Computed values

Calculations on trigonal Cs₂LiIrH₆ (P-3m1, no. 164) with r²SCAN yield a hole mass (in the ab plane) of 16 m_e and a hole mass (along c) of 27 m_e.
Calculations on monoclinic NaEuP₂O₇ (P2₁/c, no. 14) with r²SCAN yield a hole mass (along a) of 1.9 m_e and a hole mass (normal to the ab plane) of 35 m_e.
With r²SCAN, we obtain for triclinic Li₂AgPdF₆ (P1, no. 1) a hole mass (at 21° from [1−1−1]) of 2.5 m_e, a hole mass (at 10° from [111]) of 6.9 m_e and a hole mass (at 6° from [01−1]) of 7.9 m_e.
Calculations on monoclinic Ag₂P₃ (C2/m, no. 12) with r²SCAN yield a hole mass (at 8° from the normal to the bc plane) of 0.54 m_e, a hole mass (along b) of 0.76 m_e and a hole mass (at 8° from c) of 0.84 m_e.